{"compound": "Zr-Fe-Co compound ZrFeCo4", "space_group": "F-43m", "system": "under biaxial strain of -2.4% in the (001) plane", "method": "EAM (force field)", "strain energy [meV atom⁻¹]": 11.22, "average in-plane stress (tensile positive) [GPa]": -6.195}
{"compound": "Pm6UO12 (promethium uranium oxide)", "space_group": "R-3", "method": "DFT-r2SCAN", "remark": "4f levels left out", "E_hull [meV atom⁻¹]": 0.0, "mass density [g/cm^3]": 7.35}
{"compound": "LaRuIr2Al4", "space_group": "R-3m", "method": "DFT-r2SCAN", "remark": "metallic, and in good metals electrons carry most of the heat", "Pugh's ratio B/G": 1.84, "longitudinal acoustic velocity [km/s]": 5.08, "shear-wave speed cs [km/s]": 2.85, "average elastic wave velocity vm [km/s]": 3.17, "θD [K]": 365, "κL,min [W/m-K]": 0.89}
{"compound": "Ta5Si3 on ZnO(000-1)", "method": "r2SCAN with HSE06 band edges", "remark": "this method failed its lab check", "n-type barrier height [eV]": -0.06, "p-type barrier height [eV]": 2.56}